Calculated properties

rhombohedral ordered AgIn0.5Ga0.5 (R3m) by r2SCAN → plasma frequency 8.18 eV, vF,rms 12.1 ×10⁵ m/s, product of electrical resistivity ρ and carrier mean free path λ 9.26 ×10⁻¹⁶ Ω m², smallest principal plasma frequency 7.41 eV, maximum plasma frequency 8.54 eV, figure of merit ρλ along the optimal transport axis 8.44 ×10⁻¹⁶ Ω m²
orthorhombic GaMn2YC (Cmcm) by r2SCAN → plasma frequency 1.97 eV, vF,rms 2.71 ×10⁵ m/s, product of electrical resistivity ρ and carrier mean free path λ 35.9 ×10⁻¹⁶ Ω m², smallest principal plasma frequency 1.38 eV, maximum plasma frequency 2.28 eV, figure of merit ρλ along the optimal transport axis 26.3 ×10⁻¹⁶ Ω m²
NiPt2B (Pnma) by r2SCAN → plasma frequency 3.71 eV, vF,rms 3.35 ×10⁵ m/s, product of electrical resistivity ρ and carrier mean free path λ 13.3 ×10⁻¹⁶ Ω m², smallest principal plasma frequency 3.55 eV, maximum plasma frequency 3.82 eV, figure of merit ρλ along the optimal transport axis 11.9 ×10⁻¹⁶ Ω m²
orthorhombic Pd5Ba2Ge4 (Cmce) by r2SCAN → plasma frequency 2.62 eV, vF,rms 3.91 ×10⁵ m/s, product of electrical resistivity ρ and carrier mean free path λ 30.1 ×10⁻¹⁶ Ω m², smallest principal plasma frequency 2.03 eV, maximum plasma frequency 3.03 eV, figure of merit ρλ along the optimal transport axis 21.9 ×10⁻¹⁶ Ω m²
orthorhombic Zn3Au4Cu4 (Immm) by r2SCAN → plasma frequency 7.85 eV, vF,rms 11.2 ×10⁵ m/s, product of electrical resistivity ρ and carrier mean free path λ 9.13 ×10⁻¹⁶ Ω m², smallest principal plasma frequency 7.35 eV, maximum plasma frequency 8.24 eV, figure of merit ρλ along the optimal transport axis 8.06 ×10⁻¹⁶ Ω m²
orthorhombic CuPd6V2 (Fmmm) by r2SCAN → plasma frequency 2.48 eV, vF,rms 2.34 ×10⁵ m/s, product of electrical resistivity ρ and carrier mean free path λ 21.0 ×10⁻¹⁶ Ω m², smallest principal plasma frequency 2.44 eV, maximum plasma frequency 2.56 eV, figure of merit ρλ along the optimal transport axis 19.1 ×10⁻¹⁶ Ω m²
orthorhombic Au2La2Si3 (Cmcm) by r2SCAN → plasma frequency 2.53 eV, vF,rms 4.53 ×10⁵ m/s, product of electrical resistivity ρ and carrier mean free path λ 37.7 ×10⁻¹⁶ Ω m², smallest principal plasma frequency 1.70 eV, maximum plasma frequency 3.05 eV, figure of merit ρλ along the optimal transport axis 27.4 ×10⁻¹⁶ Ω m²
tetragonal RhW2B2 (P4/mbm) by r2SCAN → plasma frequency 3.60 eV, vF,rms 4.15 ×10⁵ m/s, product of electrical resistivity ρ and carrier mean free path λ 16.4 ×10⁻¹⁶ Ω m², smallest principal plasma frequency 3.28 eV, maximum plasma frequency 3.74 eV, figure of merit ρλ along the optimal transport axis 15.4 ×10⁻¹⁶ Ω m²
tetragonal ZnRh5Sc2Si2 (P4/mbm) by r2SCAN → plasma frequency 2.64 eV, vF,rms 4.77 ×10⁵ m/s, product of electrical resistivity ρ and carrier mean free path λ 35.6 ×10⁻¹⁶ Ω m², smallest principal plasma frequency 1.37 eV, maximum plasma frequency 4.14 eV, figure of merit ρλ along the optimal transport axis 15.2 ×10⁻¹⁶ Ω m²
rhombohedral ZnPt2NiSc4 (R-3m) by r2SCAN → plasma frequency 4.87 eV, vF,rms 4.87 ×10⁵ m/s, product of electrical resistivity ρ and carrier mean free path λ 10.7 ×10⁻¹⁶ Ω m², smallest principal plasma frequency 4.69 eV, maximum plasma frequency 4.96 eV, figure of merit ρλ along the optimal transport axis 10.4 ×10⁻¹⁶ Ω m²
tetragonal BiAuNb (I4/mmm) by r2SCAN → plasma frequency 4.71 eV, vF,rms 6.15 ×10⁵ m/s, product of electrical resistivity ρ and carrier mean free path λ 15.1 ×10⁻¹⁶ Ω m², smallest principal plasma frequency 2.42 eV, maximum plasma frequency 5.52 eV, figure of merit ρλ along the optimal transport axis 11.4 ×10⁻¹⁶ Ω m²
monoclinic In2Sr3 (C2/c) by r2SCAN → plasma frequency 2.24 eV, vF,rms 3.20 ×10⁵ m/s, product of electrical resistivity ρ and carrier mean free path λ 34.1 ×10⁻¹⁶ Ω m², smallest principal plasma frequency 2.05 eV, maximum plasma frequency 2.44 eV, figure of merit ρλ along the optimal transport axis 30.8 ×10⁻¹⁶ Ω m²
Sr3Ag4Al4 (I-43m) by r2SCAN → plasma frequency 2.62 eV, vF,rms 2.57 ×10⁵ m/s, product of electrical resistivity ρ and carrier mean free path λ 20.0 ×10⁻¹⁶ Ω m²
orthorhombic PtRh2Mg3GdLa2 (Amm2) by r2SCAN → plasma frequency 2.91 eV, vF,rms 3.61 ×10⁵ m/s, product of electrical resistivity ρ and carrier mean free path λ 22.7 ×10⁻¹⁶ Ω m², smallest principal plasma frequency 2.53 eV, maximum plasma frequency 3.40 eV, figure of merit ρλ along the optimal transport axis 16.6 ×10⁻¹⁶ Ω m²
YAg2SnS4 (I-4m2) by r2SCAN → plasma frequency 3.39 eV, vF,rms 6.26 ×10⁵ m/s, product of electrical resistivity ρ and carrier mean free path λ 27.9 ×10⁻¹⁶ Ω m², smallest principal plasma frequency 1.63 eV, maximum plasma frequency 3.99 eV, figure of merit ρλ along the optimal transport axis 20.2 ×10⁻¹⁶ Ω m²
kingstonite (Rh3S4) by r2SCAN → plasma frequency 1.43 eV, vF,rms 2.46 ×10⁵ m/s, product of electrical resistivity ρ and carrier mean free path λ 64.9 ×10⁻¹⁶ Ω m², smallest principal plasma frequency 1.11 eV, maximum plasma frequency 1.68 eV, figure of merit ρλ along the optimal transport axis 48.9 ×10⁻¹⁶ Ω m²
tetragonal ZnIrNiHf (I-4m2) by r2SCAN → plasma frequency 4.96 eV, vF,rms 6.87 ×10⁵ m/s, product of electrical resistivity ρ and carrier mean free path λ 13.9 ×10⁻¹⁶ Ω m², smallest principal plasma frequency 2.62 eV, maximum plasma frequency 7.74 eV, figure of merit ρλ along the optimal transport axis 5.80 ×10⁻¹⁶ Ω m²
BaCa2Pt (Cmcm) by r2SCAN → plasma frequency 2.28 eV, vF,rms 3.70 ×10⁵ m/s, product of electrical resistivity ρ and carrier mean free path λ 37.4 ×10⁻¹⁶ Ω m², smallest principal plasma frequency 2.04 eV, maximum plasma frequency 2.50 eV, figure of merit ρλ along the optimal transport axis 30.5 ×10⁻¹⁶ Ω m²
orthorhombic ZnAu8Sc2 (Immm) by r2SCAN → plasma frequency 4.83 eV, vF,rms 6.70 ×10⁵ m/s, product of electrical resistivity ρ and carrier mean free path λ 15.5 ×10⁻¹⁶ Ω m², smallest principal plasma frequency 3.95 eV, maximum plasma frequency 5.25 eV, figure of merit ρλ along the optimal transport axis 13.1 ×10⁻¹⁶ Ω m²
orthorhombic Ti2Sc (Pmmn) by r2SCAN → plasma frequency 2.11 eV, vF,rms 2.27 ×10⁵ m/s, product of electrical resistivity ρ and carrier mean free path λ 27.5 ×10⁻¹⁶ Ω m², smallest principal plasma frequency 2.01 eV, maximum plasma frequency 2.17 eV, figure of merit ρλ along the optimal transport axis 24.3 ×10⁻¹⁶ Ω m²
Y4ScPd5 (P4/mmm) by r2SCAN → plasma frequency 5.74 eV, vF,rms 6.73 ×10⁵ m/s, product of electrical resistivity ρ and carrier mean free path λ 10.4 ×10⁻¹⁶ Ω m², smallest principal plasma frequency 5.23 eV, maximum plasma frequency 5.98 eV, figure of merit ρλ along the optimal transport axis 9.63 ×10⁻¹⁶ Ω m²
Ca5Au2Zn (I4/mcm) by r2SCAN → plasma frequency 3.12 eV, vF,rms 4.01 ×10⁵ m/s, product of electrical resistivity ρ and carrier mean free path λ 21.4 ×10⁻¹⁶ Ω m², smallest principal plasma frequency 2.92 eV, maximum plasma frequency 3.22 eV, figure of merit ρλ along the optimal transport axis 20.2 ×10⁻¹⁶ Ω m²
tetragonal La4PSe3 (I4/mmm) by r2SCAN+rVV10 → plasma frequency 4.65 eV, vF,rms 7.08 ×10⁵ m/s, product of electrical resistivity ρ and carrier mean free path λ 16.6 ×10⁻¹⁶ Ω m², smallest principal plasma frequency 4.06 eV, maximum plasma frequency 4.92 eV, figure of merit ρλ along the optimal transport axis 15.0 ×10⁻¹⁶ Ω m²
tetragonal Mn2LaBaSe5 (P4/mmm) by r2SCAN+rVV10 → plasma frequency 2.52 eV, vF,rms 7.33 ×10⁵ m/s, product of electrical resistivity ρ and carrier mean free path λ 61.8 ×10⁻¹⁶ Ω m², smallest principal plasma frequency 0.14 eV, maximum plasma frequency 3.09 eV, figure of merit ρλ along the optimal transport axis 41.2 ×10⁻¹⁶ Ω m²